At the r²SCAN level, LaYAl6 [P-6m2] (remark: metallic, and in good metals electrons carry most of the heat) shows a bulk/shear modulus ratio of 1.57, a speed of sound (longitudinal) of 5.75 km/s, a transverse speed of sound of 3.37 km/s, a Debye-averaged speed of sound of 3.74 km/s, a Θ_D of 403 K and a minimum lattice thermal conductivity of 0.91 W/m-K.